DFT results

Mg2BrI3 (Pm)
functional: MACE-MPA-0+D3(BJ) (machine-learned potential)
lowest optical phonon frequency at Γ (imaginary shown as negative): 61.94 cm⁻¹

Tl$_{2}$GeF$_{6}$ (Fm$\bar{3}$m), (110) surface plane, film thickness 9.0 Å
functional: HSE
calculated smallest valence-to-conduction band gap at the same k-point: 5.965 eV

C$_{13}$H$_{21}$NO$_{3}$ (P2$_{1}$)
functional: r2SCAN+rVV10
average partial charge on carbon by Bader partitioning: 0.33 e
average partial charge on hydrogen by Bader partitioning: 0.03 e
average partial charge on oxygen by Bader partitioning: -1.21 e
average partial charge on nitrogen by Bader partitioning: -1.24 e

BiYCaSe$_{4}$ (P2/m), holes
functional: r2SCAN with spin–orbit coupling
peak relaxation-time-normalized power factor at 300 K: 24 ×10¹⁰ W/(m K² s)
peak relaxation-time-normalized power factor at 600 K: 47 ×10¹⁰ W/(m K² s)
peak relaxation-time-normalized power factor at 900 K: 58 ×10¹⁰ W/(m K² s)

P63/mmc Ti(0001) on Pnma CsPbBr3(010)
functional: r2SCAN+rVV10
remark: this method failed a lab check: work of separation
interface separation energy: 2.09 J/m^2

Ni$_{5}$Mg$_{3}$O$_{8}$ (R$\bar{3}$m), for T = 300 K
functional: r2SCAN+U
frequency ω at which the normalized cumulative κ$_{L}$ reaches 50%: 91 cm⁻¹
frequency ω at which the normalized cumulative κ$_{L}$ reaches 90%: 247 cm⁻¹

InBi$_{3}$Ba$_{4}$O$_{12}$ (Im$\bar{3}$m)
functional: r²SCAN
remark: has imaginary modes
min. phonon freq. (imag. as negative): -99 cm⁻¹

CsTe4 (P21/c)
functional: HSEsol
formation enthalpy: -0.45 eV per atom

IrV$_{3}$Zr$_{2}$ (P6$_{3}$/mmc), neutral missing Zr atom, 36 atoms per supercell
functional: HSE
density of states within about 0.4 eV of the Fermi energy: 0.764 states/eV per atom

Ca$_{4}$SbNSe (Cmcm)
functional: r2SCAN+rVV10
Ca–N nearest-neighbor distance: 2.35 Å
Ca–Sb nearest-neighbor distance: 3.08 Å
Ca–Se nearest-neighbor distance: 3.11 Å

CoSrGe$_{2}$O$_{6}$ (C2/c), (001) surface plane, film thickness 10.5 Å
functional: GGA-PBEsol
E$_{vac}$ − E$_{CBM}$: 3.79 eV

Sc$_{3}$SeI$_{4}$Br$_{3}$ (P3m1)
functional: r2SCAN+rVV10
atomic volume: 32.9 A^3/atom

Pb$_{4}$Pu$_{5}$ (P6$_{3}$/mcm)
functional: r²SCAN
maximum ρλ over the transport axes: 70.6 ×10⁻¹⁶ Ω m²
transport spin polarization P$_{t}$: -77 %

NpNaK$_{2}$F$_{6}$ (P2$_{1}$/c)
functional: r²SCAN
net spin moment: 0.40 μB per atom

CrMnTlI$_{6}$ (P312)
functional: r2SCAN+U+rVV10 shifted to the HSE06 gap
long-wavelength refractive index: 2.38
optical dielectric constant: 5.66
refractive index at 589 nm: 2.55
double refraction at long wavelengths: 0.008
optical birefringence at 589 nm: 0.096
direct optical absorption onset E$_{onset}$ at 1 μm⁻¹: 1.50 eV

Mn$_{2}$RhVSe$_{8}$ (P$\bar{1}$)
functional: BEEF-vdW
calculated electronic band gap: 0.00 eV

zinc-blende AlSb (110)/rhombohedral CdCN$_{2}$ (01$\bar{1}$2) junction
functional: r2SCAN+rVV10 with HSE06 band edges
valence band offset (AlSb relative to CdCN$_{2}$): 0.94 eV
conduction band offset (AlSb relative to CdCN$_{2}$): -1.10 eV

Sn$_{4}$Cu (Ccce), uniaxially strained by +2% along [010], zero transverse strain
functional: r²SCAN
lowest optical phonon frequency at Γ (imaginary shown as negative): 24.62 cm⁻¹

YCN$_{2}$F (P2$_{1}$/m)
functional: r²SCAN
remark: without LO-TO splitting
ω$_{max}$(Γ): 2098 cm⁻¹

ZnPd$_{9}$V$_{2}$ (P4/mmm)
functional: r²SCAN
DOS at E$_{F}$: 0.79 per eV per atom

RhZrHf$_{2}$ (P4/mmm), uniaxial strain ∥ [110]: +1.6%
functional: HSEsol+SOC
density of states within about 0.2 eV of the Fermi energy: 0.686 states/eV per atom
average v$_{F}$: 4.072 10⁵ m/s
energy relative to the unstrained structure: 2.526 meV per atom
σ (uniaxial, tension positive): 2.557 GPa

orthorhombic Sc$_{2}$S$_{3}$ (001)/cubic K$_{2}$Pt (110) junction
functional: r2SCAN+rVV10 with HSE06 band edges
valence band offset (Sc$_{2}$S$_{3}$ relative to K$_{2}$Pt): -0.16 eV
conduction band offset (Sc$_{2}$S$_{3}$ relative to K$_{2}$Pt): -0.05 eV

MgTi2O5 (P21)
functional: HSE
calculated direct band gap: 4.70 eV
bandgap calculated with spin–orbit coupling (SOC): 4.63 eV
experimental value: MgTi2O5 (Cmcm): band gap = 3.6 eV (298 K)

rock-salt HoAs (100)/pyrite CoS$_{2}$ (100)
functional: r2SCAN+rVV10
interface separation energy: 1.07 J/m^2
shortest interatomic distance across the interface: 2.79 Å
contact potential difference Φ(HoAs) − Φ(CoS$_{2}$): -0.75 eV

C10H16Cl3N5Os (C2/c)
functional: r2SCAN+rVV10
electron DOS mass m$_{de}$: 16 m₀
effective conduction band density of states (300 K): 1.5e+21 per cm³
splitting between the lowest and second-lowest conduction bands: 0.00 eV
effective mass of holes: 24 m₀
m$_{dh}$*: 14 m₀
effective DOS N$_{v}$ (T = 300 K): 1.3e+21 per cm³

Y$_{2}$BaSe$_{4}$ (Cmcm)
functional: r2SCAN and r2SCAN+rVV10
frequency of the highest polar LO mode: 255 cm⁻¹

BaCa$_{3}$C$_{4}$O$_{12}$ (R32)
functional: GW (G0W0 from r2SCAN)
calculated direct band gap: 8.16 eV
VBM quasiparticle weight Z: 0.80
quasiparticle weight at the conduction band minimum: 0.87
bandgap calculated with spin–orbit coupling (SOC): 8.16 eV
calculated E$_{g}$^dir (with SOC): 8.16 eV

Ni$_{4}$Ca$_{3}$P$_{4}$ (Immm)
functional: r²SCAN
stiffness coefficient c$_{44}$: 62.4 GPa
stiffness coefficient c$_{55}$: 65.8 GPa
stiffness coefficient c$_{66}$: 52.2 GPa

Ni2In-type BaH$_{2}$
functional: r²SCAN
electric field gradient V$_{zz}$ at Ba: 15.2 ×10²¹ V/m²
quadrupole asymmetry parameter for barium: 0.00
absolute value of the nuclear quadrupole coupling constant of barium: 86.9 MHz
highest nuclear quadrupole resonance frequency of barium: 43.5 MHz

MnNiSb$_{2}$O$_{8}$ (Cmmm)
functional: r2SCAN-L
remark: doubtful: it includes the strain energy of another functional's geometry
formation enthalpy: -1.54 eV per atom

ZnZr$_{3}$N (Cmcm), (130) surface plane
functional: LDA
E$_{vac}$ − E$_{F}$: 3.96 eV

VTiGe$_{2}$Si$_{2}$ (F222)
functional: GGA-PBEsol
bulk modulus B$_{0}$: 152 GPa